Simulation summary

At the r²SCAN+rVV10 level, Ni6Al2B [Fm-3m] shows an elongation ratio of the Wulff shape of 1, a flatness of the crystal's equilibrium form of 1, a relative area of the most exposed facet family in the Wulff construction of 56 %, a Wulff-averaged surface energy of 2.49 J/m², a formation energy of a 5 nm nanoparticle of -0.238 eV/atom and a particle sphericity from the Wulff construction of 0.95. Experimentally, Si3N4 (phase not stated) has a mean surface energy of 1.8 J/m² (clean powder). According to r2SCAN, beta-Si3N4 [P63/m] (remark: with most of the surface rearranged) has an elongation ratio of the Wulff shape of 1.37, a flatness of the crystal's equilibrium form of 1, a relative area of the most exposed facet family in the Wulff construction of 59 %, a Wulff-averaged surface energy of 2.49 J/m², a formation energy of a 5 nm nanoparticle of -1.073 eV/atom and a particle sphericity from the Wulff construction of 0.92. According to r²SCAN+rVV10, Li3Mg2Hg [Amm2] has an elongation ratio of the Wulff shape of 1.06, a flatness of the crystal's equilibrium form of 1.03, a relative area of the most exposed facet family in the Wulff construction of 18 %, a Wulff-averaged surface energy of 0.79 J/m², a formation energy of a 5 nm nanoparticle of -0.079 eV/atom and a particle sphericity from the Wulff construction of 0.96. At the r²SCAN+rVV10 level, Ca5Bi3 [P63/mcm] shows an elongation ratio of the Wulff shape of 1, a flatness of the crystal's equilibrium form of 1.36, a Wulff-averaged surface energy of 0.68 J/m², a formation energy of a 5 nm nanoparticle of -0.861 eV/atom and a particle sphericity from the Wulff construction of 0.93. According to r2SCAN, GeIrO4 [Cmmm] has an elongation ratio of the Wulff shape of 1.01, a flatness of the crystal's equilibrium form of 1.372, a relative area of the most exposed facet family in the Wulff construction of 29 %, a Wulff-averaged surface energy of 1.64 J/m² and a formation energy of a 5 nm nanoparticle of -1.150 eV/atom.